Calculated properties

Compound	Space group	Method	Remark	Result
tetragonal LaIr2Si	I4_1/amd, no. 141	r2SCAN meta-GGA	-	Vzz(La) -5.07 ×10²¹ V/m²; absolute value of the nuclear quadrupole coupling constant of lanthanum 25.2 MHz; highest NQR transition frequency for La 5.34 MHz; Vzz(Si) -1.99 ×10²¹ V/m²; (Vxx − Vyy)/Vzz at the Si site 0.14
trigonal AlAsSiS	P3m1, no. 156	MS-PBEl	doubtful: it includes the strain energy of another functional's geometry	formation enthalpy -0.5 eV/atom